First-principles data

formula & symmetry & functional & maximum TSM electromechanical coupling k² [%] & maximum clamped-film piezoelectric constant e$_{31}$,f [C/m2] & highest piezoelectric harvester figure of merit [GPa] \\
\hline
Al$_{2}$GaSb$_{3}$ & Cc, no. 9 & r2SCAN+rVV10 and r2SCAN & 0.3 & 0.13 & 0.1 \\
As$_{4}$BeCdSn$_{2}$ & I$\bar{4}$2m, no. 121 & r2SCAN+rVV10 and r2SCAN & 0.0 & 0.09 & 0.1 \\
GeLi$_{2}$O$_{4}$Zn & Pc, no. 7 & r²SCAN & 10.3 & 0.75 & 8.2 \\